DFT results

At the r2SCAN+U level, dinickel diphosphate (Ni2P2O7) [No. 162] shows a bulk modulus K of 137 GPa.
At the r²SCAN level, vanadium zinc silicide (V4ZnSi3) [No. 140] shows an E_compound − E_competing phases of 182 meV/atom, a cohesive energy of 4.61 eV atom⁻¹ and a DOS at E_F of 0.68 per eV per atom.
At the r²SCAN level, the La-Pt-Al compound LaPt2Al3 [No. 191] shows an occupation n_5d per La atom of 2.2, a centroid of the occupied La 5d PDOS (E_F = 0) of -2.49 eV, an occupation n_4f per La atom of 0.2, a centroid of the occupied La 4f PDOS (E_F = 0) of -2.11 eV, an occupation n_5d per Pt atom of 9.0 and a centroid of the occupied Pt 5d PDOS (E_F = 0) of -3.71 eV.
At the r²SCAN level, the Y-Ag-Zn compound Y2Ag3Zn [No. 25] shows a plasma frequency of 4.50 eV, an RMS Fermi velocity of 5.05 ×10⁵ m/s, a product of resistivity and mean free path of 13.4 ×10⁻¹⁶ Ω m², a smallest principal plasma frequency of 4.01 eV, a maximum plasma frequency of 5.05 eV and a resistivity × MFP along the best axis of 11.6 ×10⁻¹⁶ Ω m².